Computed values

When strontium vacancy diffusion in strontium pyroantimonate weberite (ion charge: 2, path: the easiest) is calculated with r2SCAN on a learned potential's paths, the diffusion energy barrier is 1.73 eV.

When interstitial barium (Baᵢ) diffusion in barium metaniobate [#55] (ion charge: 2, path: the easiest) is calculated with HSE06 on a learned potential's paths, the diffusion energy barrier is 2.57 eV.

When N migration by the vacancy mechanism in TiO2 (anatase, on O's site, paired with a vacancy of O, charge +1) is calculated with DFT-HSE06 (remark: The lowest form's or the saddle's largest moves, in the smaller cell and then in HSE06, add up to over 0.8 Å, so HSE06's value is less sure; this method missed its lab check), the E_m along [0 1 0] is 1.80 eV.

When Zr migration by the interstitial mechanism in GaAs (zinc-blende, charge +1, unpaired electrons: 3) is calculated with RPA+ on HSE06's orbitals (remark: If the spin changes on the way, to 1 unpaired electrons, the barrier in r2SCAN could be as low as 1.26 eV), the ΔE_m for three-dimensional migration is 2.17 eV.

We ran RPA+ on r2SCAN's orbitals on interstitial chlorine (Clᵢ) diffusion in gallium(III) oxide (β-phase, 1- charge state) (remark: this method missed its lab check) and found that its E_m along [0 1 0] is 0.24 eV.

We ran r2SCAN+rVV10 on a learned potential's paths on interstitial phosphorus (Pᵢ) diffusion in Al₂SrBa₂P₄ [#12] (path: the easiest) and found that its diffusion energy barrier is 0.55 eV.

We ran DFT-r2SCAN on interstitial indium (Inᵢ) diffusion in aluminum nitride (wurtzite, 1+ charge state) (remark: r2SCAN's barrier changed by +0.47 eV from the smaller supercell to the larger, so it may not be converged in the cell's size; this method missed its lab check) and found that its migration energy within the (0 0 1) plane is 0.49 eV.

When lead vacancy diffusion in ordered PbZr₀.₇₅Ti₀.₂₅O₃ [#107] (ion charge: 2, path: the easiest) is calculated with HSE06 on a learned potential's paths, the diffusion energy barrier is 2.82 eV.